Computed values

| Compound | Space group | Functional | Result |
|---|---|---|---|
| HfAu4In | C2/m | DFT (r2SCAN) | Hf 5d projected DOS at the Fermi level (states/eV per Hf atom) 0.41; Au 5d projected DOS at the Fermi level (states/eV per Au atom) 0.034; In 5s projected DOS at the Fermi level (states/eV per In atom) 0.071; In 5p projected DOS at the Fermi level (states/eV per In atom) 0.12 |
| CaCu2 | C2/m | DFT (r2SCAN) | Ca 3d projected DOS at the Fermi level (states/eV per Ca atom) 0.45; Cu 3d projected DOS at the Fermi level (states/eV per Cu atom) 0.079 |
| Zr3Ga7 | C2/m | DFT (r2SCAN) | Zr 4d projected DOS at the Fermi level (states/eV per Zr atom) 0.72; Ga 4s projected DOS at the Fermi level (states/eV per Ga atom) 0.053; Ga 4p projected DOS at the Fermi level (states/eV per Ga atom) 0.17 |
| Hf4FeRu3 | Pmmm | DFT (r2SCAN) | Hf 5d projected DOS at the Fermi level (states/eV per Hf atom) 0.19; Fe 3d projected DOS at the Fermi level (states/eV per Fe atom) 0.26; Ru 4d projected DOS at the Fermi level (states/eV per Ru atom) 0.12 |
| LaScCu2Ga2 | P-3m1 | DFT (r2SCAN) | La 5d projected DOS at the Fermi level (states/eV per La atom) 0.93; La 4f projected DOS at the Fermi level (states/eV per La atom) 0.068; Sc 3d projected DOS at the Fermi level (states/eV per Sc atom) 0.47; Cu 3d projected DOS at the Fermi level (states/eV per Cu atom) 0.10; Ga 4s projected DOS at the Fermi level (states/eV per Ga atom) 0.015; Ga 4p projected DOS at the Fermi level (states/eV per Ga atom) 0.41 |
| Sr2PtAuAl4 | Amm2 | DFT (r2SCAN) | Sr 4d projected DOS at the Fermi level (states/eV per Sr atom) 0.52; Pt 5d projected DOS at the Fermi level (states/eV per Pt atom) 0.18; Au 5d projected DOS at the Fermi level (states/eV per Au atom) 0.073; Al 3p projected DOS at the Fermi level (states/eV per Al atom) 0.41 |
| Ag2Zn3Ga8 | Cmmm | DFT (r2SCAN) | Ag 4d projected DOS at the Fermi level (states/eV per Ag atom) 0.092; Zn 3d projected DOS at the Fermi level (states/eV per Zn atom) 0.014; Ga 4s projected DOS at the Fermi level (states/eV per Ga atom) 0.11; Ga 4p projected DOS at the Fermi level (states/eV per Ga atom) 0.34 |
| LaAcSn6 | P4/mmm | DFT (r2SCAN) | La 5d projected DOS at the Fermi level (states/eV per La atom) 0.51; La 4f projected DOS at the Fermi level (states/eV per La atom) 0.25; Ac 6d projected DOS at the Fermi level (states/eV per Ac atom) 0.43; Ac 5f projected DOS at the Fermi level (states/eV per Ac atom) 0.25; Sn 5s projected DOS at the Fermi level (states/eV per Sn atom) 0.086; Sn 5p projected DOS at the Fermi level (states/eV per Sn atom) 0.52 |
| Y5Rh4Sn | P4/mmm | DFT (r2SCAN) | Y 4d projected DOS at the Fermi level (states/eV per Y atom) 0.33; Rh 4d projected DOS at the Fermi level (states/eV per Rh atom) 0.29; Sn 5s projected DOS at the Fermi level (states/eV per Sn atom) 0.044; Sn 5p projected DOS at the Fermi level (states/eV per Sn atom) 0.31 |
| Ba3Ag4In4 | Immm | DFT (r2SCAN) | Ba 5d projected DOS at the Fermi level (states/eV per Ba atom) 0.78; Ag 4d projected DOS at the Fermi level (states/eV per Ag atom) 0.059; In 5s projected DOS at the Fermi level (states/eV per In atom) 0.056; In 5p projected DOS at the Fermi level (states/eV per In atom) 1.03 |
| Ag2NiV2Te6 | P-1 | r²SCAN+rVV10 | Ag 4d projected DOS at the Fermi level (states/eV per Ag atom) 0.011; Ni 3d projected DOS at the Fermi level (states/eV per Ni atom) 0.093; V 3d projected DOS at the Fermi level (states/eV per V atom) 0.46; Te 5s projected DOS at the Fermi level (states/eV per Te atom) 0.005; Te 5p projected DOS at the Fermi level (states/eV per Te atom) 0.19 |
| Rb2Al(IO3)6 | R-3 | DFT (r2SCAN) | Al 3p projected DOS at the Fermi level (states/eV per Al atom) 0.011; I 5p projected DOS at the Fermi level (states/eV per I atom) 0.087; O 2p projected DOS at the Fermi level (states/eV per O atom) 0.37 |
| HfSn2 | Cmcm | DFT (r2SCAN) | Hf 5d projected DOS at the Fermi level (states/eV per Hf atom) 0.48; Sn 5s projected DOS at the Fermi level (states/eV per Sn atom) 0.046; Sn 5p projected DOS at the Fermi level (states/eV per Sn atom) 0.14 |
| Ca3ZrPd4 | P4/mmm | DFT (r2SCAN) | Ca 3d projected DOS at the Fermi level (states/eV per Ca atom) 0.27; Zr 4d projected DOS at the Fermi level (states/eV per Zr atom) 1.02; Pd 4d projected DOS at the Fermi level (states/eV per Pd atom) 0.15 |
| Ti3ZnN | P63/mmc | DFT (r2SCAN) | Ti 3d projected DOS at the Fermi level (states/eV per Ti atom) 0.45; Zn 3d projected DOS at the Fermi level (states/eV per Zn atom) 0.012; N 2p projected DOS at the Fermi level (states/eV per N atom) 0.028 |
| V4Ga3 | I4/mmm | DFT (r2SCAN) | V 3d projected DOS at the Fermi level (states/eV per V atom) 1.16; Ga 4s projected DOS at the Fermi level (states/eV per Ga atom) 0.035; Ga 4p projected DOS at the Fermi level (states/eV per Ga atom) 0.13 |